Experiment gives ThGe (Fm-3m) a density of 9.17 g/cm³ (theoretical).
Q: What does r2SCAN give for ThGe in Fm-3m?
A: The D_calc is 8.95 g/cm³, the ΔE vs. competing phases is -155 meV/atom, the E_coh per atom is 5.82 eV/atom and the total density of states (TDOS) at E_F is 0.24 per eV per atom.